Calculations on H₂S₂Sr (space group P3̄m1) with r²SCAN+D3(BJ) yield a unit-cell volume of 108.0 Å³ and a number of formula units Z of 1.

Calculations on I₃P₁₂Y (space group P1̄) with r²SCAN+rVV10 yield a cell volume (Z = 4) of 1624 Å³.

Calculations on Pt3Zn3Sn2 (space group R3m) with PET-OMAD-S (machine-learned potential) yield a unit cell volume (hexagonal axes) of 449.3 Å³ and a number of formula units Z of 3.

Calculations on Sm2VO5 (space group Pnma) with r²SCAN+U yield a unit-cell volume (Z = 4) of 450.9 Å³ and a volume per atom of 14.09 Å³.

With GGA-PBEsol, we obtain for La₂O₆ScTi (space group P4/mmm) a unit-cell volume of 125.0 Å³ and a number of formula units Z of 1.

With r²SCAN, we obtain for B₄TaW₃ (space group Pmm2) a unit cell volume (8 atoms) of 84.32 Å³.

With BLYP, we obtain for BiOS₂Sc (space group Ima2) a unit cell volume of 421.9 Å³, a number of atoms in the cell of 20 and a volume per atom of 21.10 Å³.

With r²SCAN+D3(BJ), we obtain for C4H12F2CuN20 (space group P4nc) a volume of the unit cell (Z = 2) of 696.8 Å³.

Calculations on In₄MgMnS₈ (space group R3m) with GGA-PBEsol yield a unit cell volume (hexagonal axes, Z = 3) of 919.2 Å³ and a volume per atom of 21.89 Å³.

Calculations on ClTl (space group F4̄3m) with GGA-PBE yield a unit cell volume (8 atoms) of 372.9 Å³.

Calculations on HfSe₂Te₂Zr (space group P3̄m1) with rVV10 yield a conventional cell volume of 170.9 Å³ and a number of formula units Z of 1.

Calculations on BLiO₄Zn₂ (space group I4̄) with r²SCAN yield a volume of the conventional unit cell (Z = 2) of 148.5 Å³ and a volume per atom of 9.280 Å³.

Calculations on NiRh₂Sr₂ (space group Cmce) with r²SCAN yield a unit-cell volume of 437.4 Å³ and a number of atoms in the cell of 20.

With r²SCAN, we obtain for CrLiS₂ (space group P3̄m1) a volume of the unit cell (Z = 1) of 62.80 Å³ and a volume per atom of 15.70 Å³.

With r²SCAN, we obtain for Cu₉Y₂Zn₈ (space group R3̄m) a unit cell volume (hexagonal axes) of 814.0 Å³ and a number of formula units Z of 3.

With PET-MAD-S 1.6 (machine-learned potential), we obtain for F₆GeScTl (space group P312) a unit cell volume (Z = 1) of 170.0 Å³.